Simulation summary

cubic CoMn3TaSc (space group P2_13, no. 198)
functional: r2SCAN meta-GGA
volume of the conventional unit cell (24 atoms): 359.0 Å³

V5GaSi2 (space group I4/mcm)
functional: r2SCAN meta-GGA
unit-cell volume: 425.6 Å³
number of formula units Z: 4

Na2LiCe3S6 (space group C2/m)
functional: DFT (PBEsol)
cell volume V (Z = 2): 547.4 Å³

tetragonal BAl4Sb5 (space group I-4, no. 82)
functional: MACE-MPA-0 (machine-learned potential)
volume of the unit cell (Z = 2): 548.8 Å³
volume per atom: 27.44 Å³

GaAl2PAs2 (space group Imm2)
functional: DFT (PBE)
volume of the conventional unit cell (Z = 2): 271.8 Å³

orthorhombic ZnHgMg2O4 (space group Amm2, no. 38)
functional: DFT (PBE)
unit-cell volume: 228.1 Å³
number of formula units Z: 2
volume per atom: 14.26 Å³

tetragonal Co8Mo3Ti (space group P-4m2, no. 115)
functional: PET-OMat-S (machine-learned potential)
unit cell volume (Z = 1): 144.5 Å³
volume per atom: 12.04 Å³

hexagonal VLi2O2F (space group P6_3/mmc, no. 194)
functional: r2SCAN+U
unit cell volume (12 atoms): 97.44 Å³

hexagonal LaC8 (space group P6/mmm, no. 191)
functional: optPBE-vdW
unit cell volume: 103.4 Å³
number of atoms in the cell: 9

Ni2HfO4 (space group P21)
functional: PBE+U
cell volume V: 329.0 Å³
number of formula units Z: 4

cubic Mn6W6C (space group Fd-3m, no. 227)
functional: r2SCAN meta-GGA
unit cell volume: 1349 Å³
number of atoms in the cell: 104
volume per atom: 12.97 Å³

3C-Ag
functional: DFT (PBE)
volume of the conventional unit cell (4 atoms): 71.44 Å³
volume per atom: 17.86 Å³

CeU2O6 (space group P3m1)
functional: r2SCAN+U
conventional cell volume: 123.9 Å³
number of formula units Z: 1
volume per atom: 13.77 Å³

orthorhombic Al2Ga2N3P (space group Cmm2, no. 35)
functional: PET-OMat-S (machine-learned potential)
unit cell volume (Z = 2): 213.1 Å³
volume per atom: 13.32 Å³

BaTi2O5 (space group C2)
functional: r2SCAN+rVV10
volume of the conventional unit cell (Z = 6): 605.8 Å³

c-Si
functional: r2SCAN+rVV10
unit cell volume (8 atoms): 160.6 Å³

rhombohedral Ga2In3As3Sb2 (space group R3m, no. 160)
functional: r2SCAN meta-GGA
conventional cell volume (hexagonal axes): 862.8 Å³
number of formula units Z: 3

AgLiAl2Te4 (space group I-4)
functional: SG4
cell volume V: 471.6 Å³
number of atoms in the cell: 16
volume per atom: 29.47 Å³

Fe2Zn11 (space group I-43m)
functional: r2SCAN meta-GGA
cell volume (Z = 4): 707.7 Å³

Sr3Sc2ZrO9 (space group P-3m1)
functional: SevenNet-0 (machine-learned potential)
cell volume V: 215.7 Å³
number of formula units Z: 1

orthorhombic Al2SeS (space group Pmn2_1, no. 31)
functional: DFT (PBE)
unit cell volume: 203.1 Å³
number of formula units Z: 2

cubic BiRbFr2H6 (space group Fm-3m, no. 225)
functional: r2SCAN meta-GGA
unit-cell volume: 984.6 Å³
number of atoms in the cell: 40

tetragonal Zn4AuCuPt2La2 (space group P-4m2, no. 115)
functional: DFT (PBEsol)
unit cell volume: 188.8 Å³
number of atoms in the cell: 10

AlTaO4 (space group Cmc21)
functional: DFT (PBE)
cell volume: 293.9 Å³
number of atoms in the cell: 24
volume per atom: 12.25 Å³